First-principles data

BaIr2O6 (R3), neutral O vacancy by r2SCAN -> change in net spin moment caused by a single vacancy 1.27 μB
Tl3Sc3Te2Se4 (C2/m) by HSE06 -> computed bandgap 1.02 eV